Simulation summary

## F2O2U [R-3m, no. 166], sheet, 4-layer-thick film
rVV10+SOC results
surface electron affinity: 7.2 eV

## K6OSe2 [P-3m1, no. 164], +4.5% shear deformation between [1-100] and [0001]
HSE06 results
mean distance to the nearest neighbour: 2.744 Å
shortest distance from K to its first shell of neighbours: 2.575 Å
longest distance from K to its first shell of neighbours: 2.578 Å

## CGeTaV [P-6m2, no. 187]
r²SCAN results
shear modulus: 105 GPa
Young's modulus: 269 GPa
Poisson ratio: 0.28
density: 10.1 g/cm³
hydrostatic bulk modulus: 206 GPa
universal anisotropy index: 0.88

## orthorhombic Ba2O4Si [Pnma, no. 62], barium self-interstitial (Ba_{i})
HSE06 results
remark: further charges may be stable
zero phonon line (hole capture at charge +1): 4.95 eV
relaxation energy (hole capture at charge +1): 1.08 eV
emission peak if radiative (hole capture at charge +1): 3.87 eV
emission width at 300 K (hole capture at charge +1): 0.61 eV

## L12 Al3Zr, with the lattice vectors of ZrPt3
revTPSS results
density of states within about 0.2 eV of the Fermi level: 0.435 states/eV per atom
mean Fermi velocity: 7.361 10⁵ m/s

## BrFILa [R3m, no. 160]
r²SCAN+rVV10 results
electrons per atom (filled shells, La 5d): 1.3
band centre from the valence band top (filled shells, La 5d): -3.05 eV
electrons per atom (filled shells, La 4f): 0.2
band centre from the valence band top (filled shells, La 4f): -2.40 eV
electrons per atom (filled shells, I 5p): 5.2
band centre from the valence band top (filled shells, I 5p): -1.06 eV

## C12H16INO2S [P21]
r²SCAN+rVV10 results
field gradient Vzz (N): -10.9 ×10²¹ V/m²
field gradient's asymmetry (N): 0.12
quadrupole coupling size (N): 5.38 MHz
highest NQR line (N): 4.19 MHz
field gradient Vzz (S): 3.50 ×10²¹ V/m²
field gradient's asymmetry (S): 0.01

## Mo5NbW2 [I4/mmm, no. 139]
r²SCAN results
volume: 16 Å³ per atom

## kesterite-type Cu2GeS4Zn
r²SCAN results
field gradient Vzz (Zn): -0.84 ×10²¹ V/m²
field gradient's asymmetry (Zn): 0.00
quadrupole coupling size (Zn): 2.47 MHz
highest NQR line (Zn): 0.741 MHz
field gradient Vzz (Ge): -0.096 ×10²¹ V/m²
field gradient's asymmetry (Ge): 0.00

## PtTe [R-3m, no. 166]
r²SCAN results
phonon energy below which half of the resistivity at 77 K lies: 8.2 meV

## BaLaBiO4 [Imma]
HSE06 results
computed band gap: 3.0 eV

## KLaTe2 [R-3m]
r²SCAN+rVV10 results
vibrational free energy (50 K): 17 meV/atom
vibrational free energy (100 K): 9 meV/atom
vibrational free energy (200 K): -21 meV/atom
vibrational free energy (298 K): -64 meV/atom
vibrational free energy (600 K): -237 meV/atom
vibrational free energy (1000 K): -528 meV/atom

## sudburyite (PdSb) [P63/mmc, no. 194]
r²SCAN results
field gradient Vzz (Sb): 5.16 ×10²¹ V/m²
field gradient's asymmetry (Sb): 0.00
quadrupole coupling size (Sb): 67.8 MHz
highest NQR line (Sb): 20.3 MHz

## ordered AgGaS1.5Te0.5 [C2, no. 5], under biaxial strain of +1.5% in the (010) plane, other dimensions fixed
HSE06 results
computed smallest direct gap: 1.827 eV
energy relative to the unstrained cell: 3.901 meV/atom
mean in-plane stress, positive in tension: 1.696 GPa

## Fr2Se2 [Immm, no. 71]
r²SCAN+rVV10 results
electron density of states mass: 0.93 m_e
effective density of conduction states at 300 K: 2.2e+19 per cm³
distance to the next conduction band: 1.43 eV
hole mass: 1.3 m_e
hole density of states mass: 1.3 m_e
effective density of valence states at 300 K: 3.8e+19 per cm³

## AlRh5 [Cmmm, no. 65]
r²SCAN results
reflectance (450 nm): 70 %
reflectance (550 nm): 74 %
reflectance (633 nm): 74 %
reflectance (650 nm): 74 %